Calculated properties

| Compound | Space group | Functional | Result |
|---|---|---|---|
| tetragonal LiSr<sub>2</sub>NiO<sub>4</sub> | I4/mmm | r2SCAN+U | cell volume 210.7 Å³; number of atoms in the cell 16; volume per atom 13.17 Å³ |
| trigonal TaTi<sub>2</sub>SiC<sub>4</sub> | P3m1 | MACE-MPA-0 (machine-learned potential) | unit cell volume 101.9 Å³; number of formula units Z 1 |
| olivine-type Ca<sub>2</sub>GeO<sub>4</sub> | - | DFT-HSE06 | volume of the conventional unit cell 406.6 Å³; number of atoms in the cell 28; volume per atom 14.52 Å³ |
| Sc2BiSbSe6 | Cm | MACE-MPA-0+D3(BJ) (machine-learned potential) | cell volume V 503.8 Å³; number of formula units Z 2 |